{"compound": "MnNbP", "space_group": "P-62m", "method": "r²SCAN", "field gradient Vzz (Nb) [×10²¹ V/m²]": -4.07, "field gradient's asymmetry (Nb)": 0.91, "quadrupole coupling size (Nb) [MHz]": 31.5, "highest NQR line (Nb) [MHz]": 4.88, "field gradient Vzz (Mn) [×10²¹ V/m²]": -0.82, "field gradient's asymmetry (Mn)": 0.52}
{"compound": "Br6GaNpTl", "space_group": "P42nm", "method": "r²SCAN+U", "field gradient Vzz (Tl) [×10²¹ V/m²]": 3.30, "field gradient's asymmetry (Tl)": 0.48, "field gradient Vzz (Ga) [×10²¹ V/m²]": 2.12, "field gradient's asymmetry (Ga)": 0.56, "quadrupole coupling size (Ga) [MHz]": 8.76, "highest NQR line (Ga) [MHz]": 4.60}
{"compound": "Fe13Ge2", "space_group": "P-1", "method": "r²SCAN", "field gradient Vzz (Ge) [×10²¹ V/m²]": 1.83, "field gradient's asymmetry (Ge)": 0.19, "quadrupole coupling size (Ge) [MHz]": 8.69, "highest NQR line (Ge) [MHz]": 1.44}
{"compound": "C8H4ClNO2Te", "space_group": "P21/c", "method": "r²SCAN+rVV10", "field gradient Vzz (Cl) [×10²¹ V/m²]": 16.1, "field gradient's asymmetry (Cl)": 0.06, "quadrupole coupling size (Cl) [MHz]": 31.9, "highest NQR line (Cl) [MHz]": 15.9}
{"compound": "Al3FeY2", "space_group": "R-3m", "method": "r²SCAN", "field gradient Vzz (Y) [×10²¹ V/m²]": 4.53, "field gradient's asymmetry (Y)": 0.00, "field gradient Vzz (Fe) [×10²¹ V/m²]": -0.37, "field gradient's asymmetry (Fe)": 0.00, "field gradient Vzz (Al) [×10²¹ V/m²]": -1.58, "field gradient's asymmetry (Al)": 0.72}
{"compound": "As2K2Si", "space_group": "Ibam", "method": "r²SCAN+rVV10", "field gradient Vzz (K) [×10²¹ V/m²]": 2.01, "field gradient's asymmetry (K)": 0.59, "quadrupole coupling size (K) [MHz]": 2.94, "highest NQR line (K) [MHz]": 1.55, "field gradient Vzz (Si) [×10²¹ V/m²]": 0.28, "field gradient's asymmetry (Si)": 0.31}
{"compound": "silver bismuth sulfide", "space_group": "R-3m", "method": "r²SCAN", "field gradient Vzz (Ag) [×10²¹ V/m²]": 0.96, "field gradient's asymmetry (Ag)": 0.00, "field gradient Vzz (Bi) [×10²¹ V/m²]": 3.08, "field gradient's asymmetry (Bi)": 0.00, "quadrupole coupling size (Bi) [MHz]": 31.4, "highest NQR line (Bi) [MHz]": 5.23}
{"compound": "F9K3SnZn2", "space_group": "P-3m1", "method": "r²SCAN", "field gradient Vzz (Zn) [×10²¹ V/m²]": 0.37, "field gradient's asymmetry (Zn)": 0.00, "quadrupole coupling size (Zn) [MHz]": 1.10, "highest NQR line (Zn) [MHz]": 0.329, "field gradient Vzz (Sn) [×10²¹ V/m²]": -4.61, "field gradient's asymmetry (Sn)": 0.00}
{"compound": "Ir3MnSc2", "space_group": "P63/mmc", "method": "r²SCAN", "field gradient Vzz (Sc) [×10²¹ V/m²]": 0.26, "field gradient's asymmetry (Sc)": 0.02, "quadrupole coupling size (Sc) [MHz]": 1.36, "highest NQR line (Sc) [MHz]": 0.291, "field gradient Vzz (Mn) [×10²¹ V/m²]": -5.13, "field gradient's asymmetry (Mn)": 0.03}
{"compound": "AgBaGaGe2", "space_group": "I-4m2", "method": "r²SCAN", "field gradient Vzz (Ga) [×10²¹ V/m²]": -5.52, "field gradient's asymmetry (Ga)": 0.00, "quadrupole coupling size (Ga) [MHz]": 22.8, "highest NQR line (Ga) [MHz]": 11.4, "field gradient Vzz (Ge) [×10²¹ V/m²]": -9.24, "field gradient's asymmetry (Ge)": 0.13}
{"compound": "B2CRh2U", "space_group": "I4/mmm", "method": "r²SCAN", "field gradient Vzz (Rh) [×10²¹ V/m²]": 16.0, "field gradient's asymmetry (Rh)": 0.04, "field gradient Vzz (B) [×10²¹ V/m²]": -1.28, "field gradient's asymmetry (B)": 0.02, "quadrupole coupling size (B) [MHz]": 1.25, "highest NQR line (B) [MHz]": 0.626}
{"compound": "Al8CuRh2", "space_group": "C2/m", "method": "r²SCAN", "field gradient Vzz (Rh) [×10²¹ V/m²]": 1.79, "field gradient's asymmetry (Rh)": 0.38, "field gradient Vzz (Cu) [×10²¹ V/m²]": 1.23, "field gradient's asymmetry (Cu)": 0.78, "quadrupole coupling size (Cu) [MHz]": 6.56, "highest NQR line (Cu) [MHz]": 3.60}
{"compound": "CrMgRh14", "space_group": "P4/mmm", "method": "r²SCAN", "field gradient Vzz (Mg) [×10²¹ V/m²]": 0.08, "field gradient's asymmetry (Mg)": 0.00, "quadrupole coupling size (Mg) [MHz]": 0.383, "highest NQR line (Mg) [MHz]": 0.115}
{"compound": "K3NaMo2O8", "space_group": "C2/c", "method": "r²SCAN", "field gradient Vzz (Na) [×10²¹ V/m²]": -0.67, "field gradient's asymmetry (Na)": 0.33, "quadrupole coupling size (Na) [MHz]": 1.70, "highest NQR line (Na) [MHz]": 0.863, "field gradient Vzz (Mo) [×10²¹ V/m²]": -5.21, "field gradient's asymmetry (Mo)": 0.97}
{"compound": "C24H28EuLiN8S4", "space_group": "C2", "method": "r²SCAN+rVV10", "field gradient Vzz (Li) [×10²¹ V/m²]": -0.049, "field gradient's asymmetry (Li)": 0.81, "quadrupole coupling size (Li) [MHz]": 0.047, "highest NQR line (Li) [MHz]": 0.026}
{"compound": "C16H12CdN10O6", "space_group": "P-1", "method": "r²SCAN+rVV10", "field gradient Vzz (Cd) [×10²¹ V/m²]": 6.15, "field gradient's asymmetry (Cd)": 0.36}